Calculated properties

Calculations on Sc8As3Se4 (C2/m) with r2SCAN yield an energy of the cheapest swap of two unlike atoms of 3.33 eV.
Calculations on PtZrSi (Pnma) with r2SCAN yield an energy of the cheapest swap of two unlike atoms of 2.73 eV.
With r2SCAN, we obtain for ZnCdTe2 (I-42d) an energy of the cheapest swap of two unlike atoms of 0.10 eV.
Calculations on RuSi2 (Cmce) (elements: metals) with r2SCAN yield an energy of the cheapest swap of two unlike atoms of 2.90 eV.